{"formula": "cubic BeS(110) deposited on rhombohedral Al2O3(01-12)", "xc": "r2SCAN+rVV10", "work of separation W_sep [J m-2]": 1.32, "shortest distance across the interface [angstrom]": 1.64, "dipole potential step across the interface [eV]": 1.86}
{"formula": "cubic ZnS(100) deposited on tetragonal AlInAs2(001) [zincblende (100)]", "xc": "r2SCAN+rVV10", "work of separation W_sep [J m-2]": 0.66, "shortest distance across the interface [angstrom]": 2.43, "dipole potential step across the interface [eV]": 0.32}
{"formula": "monoclinic CuAl(001) deposited on monoclinic Ga4GeO8(001)", "xc": "r2SCAN+rVV10", "remark": "this method failed a lab check: work of separation", "work of separation W_sep [J m-2]": 1.90}
{"formula": "rhombohedral PdCoO2(0001) deposited on cubic Bi2Ru2O7(111)", "xc": "r2SCAN+rVV10", "work of separation W_sep [J m-2]": 3.12, "shortest distance across the interface [angstrom]": 1.99}